Calculated properties

Compound & Space group & Theory & Average distance from Fe to its 4 nearest neighbors [Å] & Average distance from Mn to its 4 nearest neighbors [Å] \\
\hline
Ca$_2$Mn$_3$FeC$_4$ & C2 & DFT (PBEsol) & 1.934 & 1.927 \\